Q: What does r2SCAN meta-GGA give for Cl1 Cu6 O8 Y1 (No. 225)?
A: The principal EFG component V_zz at the Y site is 0.98 ×10²¹ V/m², the asymmetry parameter η of the Y EFG tensor is 0.83, the principal EFG component V_zz at the Cu site is -6.76 ×10²¹ V/m², the asymmetry parameter η of the Cu EFG tensor is 0.15, the size of the Cu NMR quadrupolar coupling C_Q is 35.9 MHz and the highest pure quadrupole resonance frequency of copper is 18.0 MHz.

Task: estimate the r2SCAN meta-GGA result for Cu2 Ti1 (No. 139).
Answer: principal EFG component V_zz at the Ti site 2.40 ×10²¹ V/m², asymmetry parameter η of the Ti EFG tensor 0.00, size of the Ti NMR quadrupolar coupling C_Q 14.3 MHz, highest pure quadrupole resonance frequency of titanium 3.07 MHz, principal EFG component V_zz at the Cu site 0.96 ×10²¹ V/m² and asymmetry parameter η of the Cu EFG tensor 0.00

Task: estimate the r2SCAN meta-GGA result for Bi2 Cu1 Pt7 Sb2 (No. 139).
Answer: principal EFG component V_zz at the Cu site -0.37 ×10²¹ V/m², asymmetry parameter η of the Cu EFG tensor 0.00, size of the Cu NMR quadrupolar coupling C_Q 1.99 MHz, highest pure quadrupole resonance frequency of copper 0.993 MHz, principal EFG component V_zz at the Bi site -12.8 ×10²¹ V/m² and asymmetry parameter η of the Bi EFG tensor 0.00

Task: estimate the r2SCAN meta-GGA result for BaCe2CoS5 (I4/mcm).
Answer: principal EFG component V_zz at the Ba site -3.48 ×10²¹ V/m², asymmetry parameter η of the Ba EFG tensor 0.01, size of the Ba NMR quadrupolar coupling C_Q 19.8 MHz, highest pure quadrupole resonance frequency of barium 9.92 MHz, principal EFG component V_zz at the Co site -3.68 ×10²¹ V/m² and asymmetry parameter η of the Co EFG tensor 0.04

Task: estimate the r²SCAN+rVV10 result for Br1 Ge1 La1 Zn1 (No. 166).
Answer: principal EFG component V_zz at the Br site -1.32 ×10²¹ V/m², asymmetry parameter η of the Br EFG tensor 0.00, size of the Br NMR quadrupolar coupling C_Q 9.87 MHz and highest pure quadrupole resonance frequency of bromine 4.94 MHz

Q: What does r2SCAN meta-GGA give for La3 Pd5 (No. 189)?
A: The principal EFG component V_zz at the La site is -6.68 ×10²¹ V/m², the asymmetry parameter η of the La EFG tensor is 0.35, the size of the La NMR quadrupolar coupling C_Q is 33.3 MHz and the highest pure quadrupole resonance frequency of lanthanum is 7.04 MHz.

Q: What does r2SCAN meta-GGA give for Fe1 Ga8 Sc2 (No. 123)?
A: The principal EFG component V_zz at the Sc site is -0.33 ×10²¹ V/m², the asymmetry parameter η of the Sc EFG tensor is 0.00, the size of the Sc NMR quadrupolar coupling C_Q is 1.74 MHz, the highest pure quadrupole resonance frequency of scandium is 0.373 MHz, the principal EFG component V_zz at the Fe site is 2.09 ×10²¹ V/m² and the asymmetry parameter η of the Fe EFG tensor is 0.00.

Q: What does r2SCAN meta-GGA give for Al3 Cu1 Sc3 Si2 (No. 189)?
A: The principal EFG component V_zz at the Sc site is 0.94 ×10²¹ V/m², the asymmetry parameter η of the Sc EFG tensor is 0.02, the size of the Sc NMR quadrupolar coupling C_Q is 5.00 MHz, the highest pure quadrupole resonance frequency of scandium is 1.07 MHz, the principal EFG component V_zz at the Cu site is -1.58 ×10²¹ V/m² and the asymmetry parameter η of the Cu EFG tensor is 0.00.

Q: What does r2SCAN meta-GGA give for NiAs-type PtSn (No. 194)?
A: The principal EFG component V_zz at the Sn site is 5.97 ×10²¹ V/m² and the asymmetry parameter η of the Sn EFG tensor is 0.00.

Task: estimate the r2SCAN meta-GGA result for La5Y2In4 (P2/m).
Answer: principal EFG component V_zz at the Y site -4.39 ×10²¹ V/m² and asymmetry parameter η of the Y EFG tensor 0.36

Task: estimate the r2SCAN meta-GGA result for Co2 Pd1 Sb4 Ti8 (No. 121).
Answer: principal EFG component V_zz at the Sb site 7.92 ×10²¹ V/m², asymmetry parameter η of the Sb EFG tensor 0.34, size of the Sb NMR quadrupolar coupling C_Q 104 MHz and highest pure quadrupole resonance frequency of antimony 30.5 MHz

Task: estimate the r²SCAN+U+rVV10 result for Cr2 F12 Zn1 (No. 2).
Answer: principal EFG component V_zz at the Zn site -1.76 ×10²¹ V/m², asymmetry parameter η of the Zn EFG tensor 0.63, size of the Zn NMR quadrupolar coupling C_Q 5.20 MHz, highest pure quadrupole resonance frequency of zinc 1.46 MHz, principal EFG component V_zz at the Cr site 10.4 ×10²¹ V/m² and asymmetry parameter η of the Cr EFG tensor 0.45

Task: estimate the r²SCAN+rVV10 result for Fr2Li2P2Se6 (C2/m).
Answer: principal EFG component V_zz at the P site 0.34 ×10²¹ V/m² and asymmetry parameter η of the P EFG tensor 0.21

Task: estimate the r2SCAN meta-GGA result for LiNpTi2O8 (C2/m).
Answer: principal EFG component V_zz at the Ti site -4.69 ×10²¹ V/m², asymmetry parameter η of the Ti EFG tensor 0.99, size of the Ti NMR quadrupolar coupling C_Q 28.0 MHz and highest pure quadrupole resonance frequency of titanium 5.37 MHz

Task: estimate the r²SCAN+rVV10 result for K4 La3 Te8 Y1 (No. 166).
Answer: principal EFG component V_zz at the La site 1.95 ×10²¹ V/m², asymmetry parameter η of the La EFG tensor 0.22, size of the La NMR quadrupolar coupling C_Q 9.71 MHz, highest pure quadrupole resonance frequency of lanthanum 2.07 MHz, principal EFG component V_zz at the Y site 0.182 ×10²¹ V/m² and asymmetry parameter η of the Y EFG tensor 0.00

Task: estimate the r²SCAN+rVV10 result for As2 Ge1 Rb2 (No. 72).
Answer: principal EFG component V_zz at the Rb site 4.65 ×10²¹ V/m², asymmetry parameter η of the Rb EFG tensor 0.59, size of the Rb NMR quadrupolar coupling C_Q 15.0 MHz, highest pure quadrupole resonance frequency of rubidium 7.93 MHz, principal EFG component V_zz at the Ge site 0.79 ×10²¹ V/m² and asymmetry parameter η of the Ge EFG tensor 0.87